First-principles data

We ran DFT (r2SCAN) on Ti7Bi2 in P-62m and found that its mean interband ε2 from 800 to 2500 nm is 40.
When Y₂In₃Sn₃ in Pmmm is calculated with DFT (r2SCAN), the mean interband ε2 from 800 to 2500 nm is 47.
When Mg4RuPtSi2 in P-6m2 is calculated with DFT (r2SCAN), the mean interband ε2 from 800 to 2500 nm is 16.
When CrB-type YGe in Cmcm is calculated with DFT (r2SCAN), the mean interband ε2 from 800 to 2500 nm is 18.
We ran DFT (r2SCAN) on MgPd8Al2 in Immm and found that its mean interband ε2 from 800 to 2500 nm is 44.
When HfZr5Ga3 in P63/mcm is calculated with DFT (r2SCAN), the mean interband ε2 from 800 to 2500 nm is 23.
We ran DFT (r2SCAN) on V3W2Si3 in Ibam and found that its mean interband ε2 from 800 to 2500 nm is 50.
When AgPdSnSe4 in Imma is calculated with DFT (r2SCAN), the mean interband ε2 from 800 to 2500 nm is 13.
When TiFe₂Pt in P4/mmm is calculated with DFT (r2SCAN), the mean interband ε2 from 800 to 2500 nm is 27.
When La3Ru2Sn7 in Cmmm is calculated with DFT (r2SCAN), the mean interband ε2 from 800 to 2500 nm is 31.
When PrRuGe in P4/nmm is calculated with DFT (r2SCAN), the mean interband ε2 from 800 to 2500 nm is 22.
When Pd₆Bi₂Te in Immm is calculated with DFT (r2SCAN), the mean interband ε2 from 800 to 2500 nm is 35.
When CaRhCuSi₂ in I-4m2 is calculated with DFT (r2SCAN), the mean interband ε2 from 800 to 2500 nm is 37.
When PdCrO₄ in I4₁md is calculated with DFT (r2SCAN), the mean interband ε2 from 800 to 2500 nm is 8.9.
We ran DFT (r2SCAN) on NaHg₆F₁₂ in R-3 and found that its mean interband ε2 from 800 to 2500 nm is 1.2.
We ran DFT (r2SCAN) on Y4Mg2C in Cmmm and found that its mean interband ε2 from 800 to 2500 nm is 29.
We ran DFT (r2SCAN) on Mg2Rh5B2Sb in P4/mbm and found that its mean interband ε2 from 800 to 2500 nm is 32.
We ran DFT (r2SCAN) on Rh₂CuSi in P4/mmm and found that its mean interband ε2 from 800 to 2500 nm is 24.
We ran DFT (r2SCAN) on YMoC₂ in Pnma and found that its mean interband ε2 from 800 to 2500 nm is 25.
When Sr₃Ir₄Zn₂ in C2/m is calculated with DFT (r2SCAN), the mean interband ε2 from 800 to 2500 nm is 24.
We ran DFT (r2SCAN) on dicobalt arsenide in P-62m and found that its mean interband ε2 from 800 to 2500 nm is 35.
When Sc₂AlN in P6₃/mmc is calculated with DFT (r2SCAN), the mean interband ε2 from 800 to 2500 nm is 20.
When SrYbCd₂Bi₄ in I4mm is calculated with r2SCAN+rVV10, the mean interband ε2 from 800 to 2500 nm is 19.
When Pd2Pt3Cu3 in C2/m is calculated with DFT (r2SCAN), the mean interband ε2 from 800 to 2500 nm is 66.